Simulation summary

Within r2SCAN meta-GGA, Mg2InNbO6 in R3 is found to have a band edge's slope at 300 K (valence edge at a fixed lattice) of 0.40 meV/K, a band edge's zero point shift (valence edge at a fixed lattice) of 295 meV and a band edge's shift at 300 K (valence edge at a fixed lattice) of 355 meV.
Within r2SCAN meta-GGA, InAl3As4 in P-43m is found to have a band edge's slope at 300 K (conduction edge at a fixed lattice) of -0.20 meV/K, a band edge's zero point shift (conduction edge at a fixed lattice) of -31 meV and a band edge's shift at 300 K (conduction edge at a fixed lattice) of -76 meV.